YIrF6 (R-3)
functional: DFT-HSE06
calculated E_g: 4.5 eV

YCo2NiB (P4/mmm)
functional: DFT-r2SCAN
shortest Co–B bond length: 1.99 Å
shortest Ni–B bond length: 1.99 Å
shortest Y–Co bond length: 2.81 Å

CoAs2 (Pnnm, no. 58)
functional: DFT-r2SCAN
L* value: 75
colour parameter a*: 0.00
CIELAB b*: -7
CIE 1976 a,b chroma: 7

ordered Mg0.2Hg0.8S (I-4m2, no. 119)
functional: PET-MAD-S 1.6 (machine-learned potential)
lowest zone-centre optic mode frequency (negative when imaginary): 19.49 1/cm
average lattice thermal conductivity at room temperature: 1.131 W/m·K
κ_L (⊥ c, 300 K): 1.347 W/m·K
Tr(κ_L)/3 at room temperature with zero isotopic mass variance: 1.147 W/m·K

ZnAl4As4S (R3m, no. 160)
functional: DFT-HSE06
CBM effective mass: 0.33 m₀

Cd2MnTe3 (P63mc)
functional: DFT (LDA)
remark: not the ground state
magnetic moment: 0.8 Bohr magnetons per atom

rock-salt YSb (Fm-3m, no. 225)
functional: DFT-r2SCAN
formation energy: -1.4 eV atom⁻¹
lab value: formation enthalpy -50 kcal/mol, or -1.08 eV/atom (NaCl type)

AgCo2F6 (P-1), at 300 K
functional: r²SCAN+U
cubic force at classical thermal amplitudes (% of harmonic): 25
percent of heat-carrying phonon scattering due to four-phonon processes: 10
tunnelling contribution as a percentage of thermal conductivity: 13

InTa(PO4)2(SO4) (Cc, no. 9)
functional: DFT-r2SCAN
mean atoms-in-molecules (AIM) charge on In: 2.19 e
mean atoms-in-molecules (AIM) charge on Ta: 3.15 e
mean atoms-in-molecules (AIM) charge on P: 3.91 e
mean atoms-in-molecules (AIM) charge on S: 4.16 e
mean atoms-in-molecules (AIM) charge on O: -1.44 e

Tl3U2NpS6 (C2/m)
functional: r²SCAN+rVV10
separation of the two highest valence bands in the VBM spin channel: 0.05 eV

Tl2S3 (Cmc21)
functional: r²SCAN+rVV10
CBM effective mass: 0.31 m₀

amorphous Al85Y15 oxide
functional: r²SCAN+rVV10
remark: a learned potential made the glass
c_v (harmonic, 100 K): 0.212 J/(g K)
c_v (harmonic, 150 K): 0.363 J/(g K)
c_v (harmonic, 200 K): 0.495 J/(g K)
c_v (harmonic, 250 K): 0.602 J/(g K)
c_v (harmonic, 300 K): 0.687 J/(g K)
c_v (harmonic, 400 K): 0.802 J/(g K)

Ti3MoIr2 (Cmmm, no. 65), +1% equibiaxial strain in (001), other strain components zero
functional: MACE-MPA-0 (machine-learned potential)
remark: without LO-TO splitting
highest optical phonon frequency at Γ: 235 1/cm

BaAuSn (Imm2, no. 44)
functional: DFT-r2SCAN
bulk modulus: 47 GPa

orthorhombic MoO3, electron transport
functional: HSE06+SOC
largest ratio of power factor to scattering time at room temperature: 14 ×10¹⁰ W/(m K² s)
largest ratio of power factor to scattering time at 600 K: 32 ×10¹⁰ W/(m K² s)
largest ratio of power factor to scattering time at 900 K: 50 ×10¹⁰ W/(m K² s)

MgMnBr6 (P-31m)
functional: r²SCAN+SOC
local orbital moment on Mn for spin quantisation along the c axis: 0.054 μ_B
Mn orbital magnetic moment (spin quantization axis along [210]): 0.040 μ_B

Cu3Au-type CrPt3, -1.5% equibiaxial strain in (110)
functional: BEEF-vdW
density of states N(E) averaged over approximately E_F ± 0.2 eV: 1.156 states/eV per atom
average band velocity magnitude at E_F: 3.261 10⁵ m/s
spin polarization near the Fermi level: 55.07 %
max. atomic spin moment m_s: 2.709 μ_B
lab value: unstrained CrPt3 (Pm-3m): ordered moment 2.22 μB (for Cr, 300 K, ordered alloy)

NaW7O17(PO4)2 (P1, no. 1)
functional: r²SCAN+U
number of electrons in occupied 5d states per W atom: 3.1
occupied W 5d band center relative to the Fermi level: -6.65 eV
number of electrons in occupied 3p states per P atom: 1.0
occupied P 3p band center relative to the Fermi level: -8.17 eV
number of electrons in occupied 2p states per O atom: 4.9
occupied O 2p band center relative to the Fermi level: -5.60 eV

non-crystalline La-Si-O-N (cation ratio La:Si = 88:12, N/(N+O) = 0.18)
functional: r²SCAN+rVV10
remark: a learned potential made the glass
c_v (harmonic, 500 K): 0.378 J/(g K)
c_v (harmonic, 600 K): 0.387 J/(g K)

Na3CrH6 (C2/m), -0.5% biaxial strain in the (001) plane
functional: DFT (LDA)
CBM effective mass: 0.91 m₀

K3LiNiO4 (C2/c, no. 15)
functional: r²SCAN+U
energy above the convex hull: 57 meV/atom
crystal density: 3.00 g/cm3

amorphous In2O3, W on In's site
functional: DFT-HSE06
remark: this method missed its lab check; a learned potential made the glass; only 2 of 5 sites gave a value
σ of the vertical level E − E_V over sites, q = +2 → +3: 0.27 eV

AlP (001) contacted by YIr2
functional: r²SCAN with HSE06 band edges
remark: this method failed its lab check
electron injection barrier: 0.53 eV
hole injection barrier: 1.73 eV

wurtzite ZnO (P63mc, no. 186), Mg_Zn-S_O
functional: DFT-r2SCAN
pairing energy for (Mg_Zn–S_O) (q = 0) from Mg_Zn (q = 0) + S_O (q = 0) (positive if bound): -0.32 eV